First-principles data

At the r2SCAN+rVV10 level, amorphous TiO₂-ZrO₂-Y₂O₃-Lu₂O₃ (33.7 mol% ZrO₂, 12.7 mol% Y₂O₃ and 7.8 mol% Lu₂O₃, balance TiO₂) (remark: a learned potential made the glass) shows a constant-volume specific heat (harmonic approximation, 500 K) of 0.551 J/g·K and a constant-volume specific heat (harmonic approximation, 600 K) of 0.569 J/g·K.